First-principles data

## Ni2CuSn (space group Pmm2, orthorhombic), on the lattice of Ag2CuSn
r²SCAN+rVV10 results
calculated band gap: 0.00 eV